Simulation summary

Within r2SCAN, Ti₆PdAu [Pm3̄] is found to have a volume of the conventional unit cell (Z = 1) of 130.2 Å³ and a volume per atom of 16.27 Å³.

MgWMo2Se6 [C2/m] was studied in r2SCAN+rVV10, where its volume of the unit cell equals 814.4 Å³ and its number of formula units Z equals 4.

Within r2SCAN+SOC, WRu₂Ga [P4/mmm] is found to have a volume of the unit cell (Z = 1) of 56.26 Å³.

LaPd2Al3 [P6/mmm] was studied in LDA, where its cell volume V (6 atoms) equals 106.8 Å³ and its volume per atom equals 17.80 Å³.

Within PBEsol, In₄GaSb₅ [R3m] is found to have a cell volume (hexagonal axes) of 1003 Å³ and a number of formula units Z of 3.

Within PBEsol, CaSO4 [F-43m] is found to have a cell volume V of 606.5 Å³, a number of formula units Z of 4 and a volume per atom of 25.27 Å³.

TaTi₃Si₈ [Pmm2] was studied in PET-OMAD-S (machine-learned potential), where its volume of the unit cell (Z = 1) equals 168.7 Å³ and its volume per atom equals 14.06 Å³.

Within PBEsol, ZrTiAg [I4mm] is found to have a unit-cell volume (Z = 2) of 111.3 Å³.

Rb₂TaSBr₅ [I4mm] was studied in r2SCAN, where its volume of the conventional unit cell equals 588.8 Å³ and its number of formula units Z equals 2.

Within PET-OMAD-S+D3(BJ) (machine-learned potential), K2CuNbSe4 [Fddd] is found to have a unit cell volume of 1648 Å³ and a number of formula units Z of 8.

Within r2SCAN, Ti6Cu2RuZn3 [Cmmm] is found to have a unit cell volume of 354.7 Å³ and a number of formula units Z of 2.

Within LDA, In4PAs3 [Cm] is found to have a unit cell volume of 431.3 Å³ and a number of formula units Z of 2.